Computed values

crystal	symmetry	method	result
orthorhombic C4H6ClLiN2	Pca21	r²SCAN+rVV10	electric field gradient (EFG) V_zz at lithium nuclei 0.028 ×10²¹ V/m²; asymmetry parameter of the electric field gradient at Li 0.29; size of the Li NMR quadrupolar coupling C_Q 0.027 MHz; highest-frequency Li NQR line 0.014 MHz; electric field gradient (EFG) V_zz at chlorine nuclei -2.21 ×10²¹ V/m²; asymmetry parameter of the electric field gradient at Cl 0.92
Ba2AgZn3Sb4	P-4m2	r²SCAN+rVV10	electric field gradient (EFG) V_zz at barium nuclei 1.04 ×10²¹ V/m²; asymmetry parameter of the electric field gradient at Ba 0.66; size of the Ba NMR quadrupolar coupling C_Q 5.95 MHz; highest-frequency Ba NQR line 3.18 MHz; electric field gradient (EFG) V_zz at silver nuclei 0.90 ×10²¹ V/m²; asymmetry parameter of the electric field gradient at Ag 0.00
trigonal Cs3Ag2PuCl9	P-3m1	r²SCAN+U	electric field gradient (EFG) V_zz at silver nuclei -1.34 ×10²¹ V/m²; asymmetry parameter of the electric field gradient at Ag 0.76
Ho5NiSb2	Pnma	r²SCAN+rVV10	electric field gradient (EFG) V_zz at nickel nuclei -2.92 ×10²¹ V/m²; asymmetry parameter of the electric field gradient at Ni 0.71; size of the Ni NMR quadrupolar coupling C_Q 11.4 MHz; highest-frequency Ni NQR line 6.17 MHz; electric field gradient (EFG) V_zz at antimony nuclei -5.57 ×10²¹ V/m²; asymmetry parameter of the electric field gradient at Sb 0.74
trigonal CsYMgI6	P312	r²SCAN+rVV10	electric field gradient (EFG) V_zz at cesium nuclei -4.42 ×10²¹ V/m²; asymmetry parameter of the electric field gradient at Cs 0.00; size of the Cs NMR quadrupolar coupling C_Q 0.367 MHz; highest-frequency Cs NQR line 0.079 MHz; electric field gradient (EFG) V_zz at yttrium nuclei 0.139 ×10²¹ V/m²; asymmetry parameter of the electric field gradient at Y 0.00
MgIn4	C2	DFT-r2SCAN	electric field gradient (EFG) V_zz at magnesium nuclei 0.49 ×10²¹ V/m²; asymmetry parameter of the electric field gradient at Mg 0.53; size of the Mg NMR quadrupolar coupling C_Q 2.37 MHz; highest-frequency Mg NQR line 0.677 MHz
tetragonal Ba2CaAg3Sb4	P-4m2	r²SCAN+rVV10	electric field gradient (EFG) V_zz at barium nuclei 3.56 ×10²¹ V/m²; asymmetry parameter of the electric field gradient at Ba 0.34; size of the Ba NMR quadrupolar coupling C_Q 20.3 MHz; highest-frequency Ba NQR line 10.3 MHz; electric field gradient (EFG) V_zz at calcium nuclei -0.49 ×10²¹ V/m²; asymmetry parameter of the electric field gradient at Ca 0.00
rhombohedral Mn2Te2Se	R-3m	r²SCAN+rVV10	electric field gradient (EFG) V_zz at manganese nuclei 0.03 ×10²¹ V/m²; electric field gradient (EFG) V_zz at tellurium nuclei -13.3 ×10²¹ V/m²; asymmetry parameter of the electric field gradient at Te 0.00; electric field gradient (EFG) V_zz at selenium nuclei 4.82 ×10²¹ V/m²; asymmetry parameter of the electric field gradient at Se 0.00
Y2ScCu4Ge4	Immm	DFT-r2SCAN	electric field gradient (EFG) V_zz at copper nuclei -2.05 ×10²¹ V/m²; asymmetry parameter of the electric field gradient at Cu 0.74; size of the Cu NMR quadrupolar coupling C_Q 10.9 MHz; highest-frequency Cu NQR line 5.93 MHz
Ca3Ga2Bi4	C2/c	r²SCAN+rVV10	electric field gradient (EFG) V_zz at gallium nuclei 2.84 ×10²¹ V/m²; asymmetry parameter of the electric field gradient at Ga 0.49; size of the Ga NMR quadrupolar coupling C_Q 11.7 MHz; highest-frequency Ga NQR line 6.10 MHz
rhombohedral La6NiIr2Pt	R3	DFT-r2SCAN	electric field gradient (EFG) V_zz at nickel nuclei -2.48 ×10²¹ V/m²; asymmetry parameter of the electric field gradient at Ni 0.00; size of the Ni NMR quadrupolar coupling C_Q 9.71 MHz; highest-frequency Ni NQR line 4.86 MHz
monoclinic Ba6GeO2	C2/m	r²SCAN+rVV10	electric field gradient (EFG) V_zz at oxygen nuclei -1.24 ×10²¹ V/m²
monoclinic Rb2MoCl2F4	C2/m	r²SCAN+U	electric field gradient (EFG) V_zz at rubidium nuclei -3.01 ×10²¹ V/m²; asymmetry parameter of the electric field gradient at Rb 0.94; size of the Rb NMR quadrupolar coupling C_Q 9.71 MHz; highest-frequency Rb NQR line 5.52 MHz; electric field gradient (EFG) V_zz at molybdenum nuclei -5.78 ×10²¹ V/m²; asymmetry parameter of the electric field gradient at Mo 0.86
PtAgAu2Sn6	P21/c	DFT-r2SCAN	electric field gradient (EFG) V_zz at silver nuclei 2.99 ×10²¹ V/m²; asymmetry parameter of the electric field gradient at Ag 0.81
monoclinic ZnPdScO4	C2/c	DFT-r2SCAN	electric field gradient (EFG) V_zz at zinc nuclei 1.12 ×10²¹ V/m²; asymmetry parameter of the electric field gradient at Zn 0.20; size of the Zn NMR quadrupolar coupling C_Q 3.30 MHz; highest-frequency Zn NQR line 0.982 MHz; electric field gradient (EFG) V_zz at scandium nuclei 1.53 ×10²¹ V/m²; asymmetry parameter of the electric field gradient at Sc 0.66
tetragonal Y3Ag2Au	P4/mmm	DFT-r2SCAN	electric field gradient (EFG) V_zz at silver nuclei 0.92 ×10²¹ V/m²; asymmetry parameter of the electric field gradient at Ag 0.00
rhombohedral Y3MgCo8	R3m	DFT-r2SCAN	electric field gradient (EFG) V_zz at magnesium nuclei 0.02 ×10²¹ V/m²
CsHgPuS3	Cmcm	r²SCAN+rVV10	electric field gradient (EFG) V_zz at cesium nuclei 5.89 ×10²¹ V/m²; asymmetry parameter of the electric field gradient at Cs 0.03; size of the Cs NMR quadrupolar coupling C_Q 0.488 MHz; highest-frequency Cs NQR line 0.105 MHz
rhombohedral Sr3Mg7Zn2	R-3m	DFT-r2SCAN	electric field gradient (EFG) V_zz at zinc nuclei -3.07 ×10²¹ V/m²; asymmetry parameter of the electric field gradient at Zn 0.00; size of the Zn NMR quadrupolar coupling C_Q 9.06 MHz; highest-frequency Zn NQR line 2.72 MHz
orthorhombic CaRh2In3	Cmcm	DFT-r2SCAN	electric field gradient (EFG) V_zz at calcium nuclei -4.08 ×10²¹ V/m²; asymmetry parameter of the electric field gradient at Ca 0.33; size of the Ca NMR quadrupolar coupling C_Q 4.02 MHz; highest-frequency Ca NQR line 0.853 MHz; electric field gradient (EFG) V_zz at rhodium nuclei -5.85 ×10²¹ V/m²; asymmetry parameter of the electric field gradient at Rh 0.28
hexagonal LaNi2Ge	P63/mmc	DFT-r2SCAN	electric field gradient (EFG) V_zz at lanthanum nuclei -13.7 ×10²¹ V/m²; asymmetry parameter of the electric field gradient at La 0.00; size of the La NMR quadrupolar coupling C_Q 68.2 MHz; highest-frequency La NQR line 14.6 MHz; electric field gradient (EFG) V_zz at nickel nuclei 4.55 ×10²¹ V/m²; asymmetry parameter of the electric field gradient at Ni 0.00
tetragonal gadolinium oxyfluoride	P4/nmm	DFT-r2SCAN	electric field gradient (EFG) V_zz at gadolinium nuclei 6.98 ×10²¹ V/m²; asymmetry parameter of the electric field gradient at Gd 0.00; size of the Gd NMR quadrupolar coupling C_Q 214 MHz; highest-frequency Gd NQR line 107 MHz; electric field gradient (EFG) V_zz at oxygen nuclei 0.151 ×10²¹ V/m²; asymmetry parameter of the electric field gradient at O 0.00
tetragonal La2RuCu3Ga4	P-4m2	DFT-r2SCAN	electric field gradient (EFG) V_zz at lanthanum nuclei 1.11 ×10²¹ V/m²; asymmetry parameter of the electric field gradient at La 0.34; size of the La NMR quadrupolar coupling C_Q 5.53 MHz; highest-frequency La NQR line 1.17 MHz
cubic Sc6Ni13Ga4	Im-3m	DFT-r2SCAN	electric field gradient (EFG) V_zz at scandium nuclei -0.76 ×10²¹ V/m²; asymmetry parameter of the electric field gradient at Sc 0.00; size of the Sc NMR quadrupolar coupling C_Q 4.06 MHz; highest-frequency Sc NQR line 0.870 MHz; electric field gradient (EFG) V_zz at gallium nuclei 10.3 ×10²¹ V/m²; asymmetry parameter of the electric field gradient at Ga 0.00